First-principles data

Calculations on CsCd₄P₃ (space group P4/mmm, #123) (temperature: 900, bands: hse06, doping: 19) with Boltzmann transport with scattering in proportion to the density of states (r2SCAN's bands fitted to HSE06's, with spin-orbit coupling) yield a thermopower at n = 10¹⁹ cm⁻³ and T = 900 K with a scattering rate proportional to the density of states of -308 μV/K and a thermopower at 900 K for 10¹⁹ cm⁻³ hole doping with a scattering rate proportional to the density of states of 356 μV/K.